Calculated properties

C6H12O2 in P-1 by HSE06+D3(BJ) → calculated Eg 7.2 eV
K3Ce3GeSe8 in R-3m by r2SCAN+rVV10 → E_f -1.6 eV per atom
Ta2NbO6 in P42/mnm by r²SCAN → average net Bader charge per Ta atom 2.81 e, average net Bader charge per Nb atom 2.07 e, average net Bader charge per O atom -1.28 e
La6RuZn2 in Amm2 by r²SCAN → unscreened Drude plasma energy 1.99 eV, lowest unscreened intraband plasma energy over electric-field directions 1.43 eV, lowest-energy plasmon 11.34 eV, plasmonic figure of merit −ε′/ε″ at 633 nm 0.48, αs (opaque sample) 33 %, visible light transmittance of a 10 nm film 23 %